First-principles data

ZrNi7 in P-6m2 was studied in GAM, where its unit cell volume (8 atoms) equals 97.96 Å³.
orthorhombic cupric selenide was studied in DFT-r2SCAN, where its unit cell volume equals 471.7 Å³, its number of atoms in the cell equals 24 and its volume per atom equals 19.66 Å³.